{"compound": "NaMg2AlF8", "space_group": "Cmmm", "method": "r2SCAN", "quadrupole coupling size (Mg) [MHz]": 3.88, "highest NQR line (Mg) [MHz]": 1.12, "field gradient Vzz (Al) [×10²¹ V/m²]": 1.57, "field gradient's asymmetry (Al)": 0.16, "quadrupole coupling size (Al) [MHz]": 5.58, "highest NQR line (Al) [MHz]": 1.66}